Simulation summary

Q: What does r2SCAN+rVV10 give for zinc-blende CdTe (F-43m)?
A: The net magnetic moment μ is 0.00 μ_B/atom.

Q: What does DFT (r2SCAN) give for niobium nickel sulfide (Nb$_{2}$NiS$_{4}$) (C2/m)?
A: The nickel 3d occupation number per atom is 8.6, the centroid of the occupied Ni 3d PDOS (E$_{F}$ = 0) is -2.67 eV, the niobium 4d occupation number per atom is 4.1, the centroid of the occupied Nb 4d PDOS (E$_{F}$ = 0) is -3.20 eV, the sulfur 3p occupation number per atom is 4.5 and the centroid of the occupied S 3p PDOS (E$_{F}$ = 0) is -4.19 eV.

Q: What does GFN1-xTB (tight binding) give for Si$_{3}$Ge$_{4}$ (C2/m) (under an applied pressure of 1 GPa)?
A: The volume is 23.0 Å^3/atom.

Task: estimate the DFT (r2SCAN) result for TaZnAl intermetallic (Amm2).
Answer: B$_{0}$ 168 GPa

Q: What does DFT (r2SCAN) give for Zn$_{4}$P$_{6}$ON$_{12}$ (I-43m) (at T = 300 K)?
A: The κ-weighted median phonon speed is 4.1 km/s.

Task: estimate the DFT (r2SCAN) result for CuSn$_{4}$ intermetallic (I4/mmm).
Answer: density of states at the Fermi energy including spin-orbit interaction 0.48 per eV per atom

Q: What does r2SCAN+U give for MnSbPoO$_{6}$ (Cc)?
A: The calculated direct gap E$_{g}$^dir is 1.40 eV and the bandgap calculated with spin–orbit coupling (SOC) is 1.10 eV.

Task: estimate the DFT (r2SCAN) result for Ti$_{4}$ZnIn$_{3}$ intermetallic (P4/mmm).
Answer: N_3d(E$_{F}$) of Ti in states/(eV·Ti atom) 0.80, N_3d(E$_{F}$) of Zn in states/(eV·Zn atom) 0.012, N_5s(E$_{F}$) of In in states/(eV·In atom) 0.008 and N_5p(E$_{F}$) of In in states/(eV·In atom) 0.098

Q: What does r2SCAN+rVV10 give for strontium lanthanum telluride (SrLa$_{2}$Te$_{3}$) (P-3m1)?
A: The E$_{f}$ is -1.89 eV per atom.

Q: What does r2SCAN+rVV10 give for Cs$_{3}$SbS$_{4}$·H$_{2}$O (P2$_{1}$/c)?
A: The B$_{0}$ is 17 GPa.

Q: What does r2SCAN+rVV10 give for amorphous Hf57Sc43 oxide (remark: a learned potential made the glass)?
A: The mean Born effective charge (BEC) on hafnium atoms is 4.95 e, the mean Born effective charge (BEC) on oxygen atoms is -2.50 e and the mean Born effective charge (BEC) on scandium atoms is 3.82 e.

Task: estimate the DFT (r2SCAN) result for yttrium zinc tin germanide (Y$_{2}$ZnSnGe) (Pmmn).
Answer: unscreened plasma energy of the conduction electrons 2.34 eV, minimum unscreened ħω_p over polarizations 2.04 eV, lowest volume plasmon energy E$_{p}$ 14.02 eV, solar absorptivity of the opaque material 50 %, luminous transmittance of a 10 nm thick film 28 % and width of the hyperbolic frequency range 0.00 eV

Q: What does DFT (r2SCAN) give for YNi$_{4}$Pd intermetallic (F-43m)?
A: The volume is 13.6 Å^3/atom.

Task: estimate the r2SCAN's bands fitted to HSE06's (with spin-orbit coupling) result for titanium tin oxide (TiSn$_{9}$O$_{20}$) (C2/m).
Answer: band-gap energy of the bands employed, from HSE06 with spin-orbit coupling (SOC) 3.36 eV

Q: What does r2SCAN+rVV10 give for francium americium chloride (Fr$_{2}$AmCl$_{6}$) (I4/mmm)?
A: The net magnetic moment μ is 0.56 μ_B/atom.

Task: estimate the r2SCAN+U result for Fe$_{2}$VP$_{3}$O$_{12}$ (C2/c).
Answer: distance to the convex hull 37 meV/atom and crystal density 3.48 g/cm^3

Q: What does r2SCAN+U give for AlCoCu$_{2}$Sr$_{2}$O$_{7}$ (Ima2)?
A: The distance to the convex hull is 81 meV/atom and the crystal density is 5.20 g/cm^3.

Task: estimate the r2SCAN+rVV10 result for C$_{14}$H$_{20}$CaO$_{2}$ (Fdd2).
Answer: distance to the convex hull 217 meV/atom, E$_{coh}$ 4.61 eV per atom and crystal density 1.32 g/cm^3

Task: estimate the r2SCAN+rVV10 with HSE06 band edges result for As-site O in CaAl2Si2-type Cd$_{2}$BaAs$_{2}$ (in the growth regime where the defect forms most readily) (remark: further charges may be stable).
Answer: formation energy with the Fermi level at midgap 1.79 eV

Task: estimate the DFT (LDA) result for the neutral Ca vacancy in calcium lead iodide (Ca$_{2}$PbI$_{6}$) (P-31m) (27-atom cell, μ$_{i}$ = μ$_{i}$(pure element)) (remark: doubtful: it includes the strain energy of another functional's geometry).
Answer: defect formation energy 6.84 eV

Task: estimate the DFT (r2SCAN) result for La$_{3}$Cu$_{2}$Al$_{3}$ intermetallic (Cmcm).
Answer: plasma energy ħω_p 2.56 eV, rms electron group velocity at E$_{F}$ 3.18 ×10⁵ m/s, product of electrical resistivity ρ and carrier mean free path λ 25.8 ×10⁻¹⁶ Ω m², minimum plasma frequency 2.38 eV, maximum plasma energy ħω_p 2.67 eV and ρλ product along the best axis 22.7 ×10⁻¹⁶ Ω m²

Q: What does hybrid DFT (HSE06) give for AlScCO (P6$_{3}$mc) (+0.8% strain applied along the [1-100] axis)?
A: The calculated lowest direct bandgap is 3.417 eV.

Task: estimate the DFT (r2SCAN) result for Li3Ru (P63/mmc) (on the lattice of Mg3Ru).
Answer: net magnetic moment μ 0.37 μ_B/atom

Task: estimate the PBE0 result for the Nb–La complex ($\mathrm{Nb_{Zr}}$–$\mathrm{La_{Zr}}$) in monoclinic zirconium dioxide.
Answer: (+/0) donor level above the valence band 1.02 eV, acceptor ionization energy (0/-) 4.38 eV and (-/2-) double acceptor level above the valence band 5.01 eV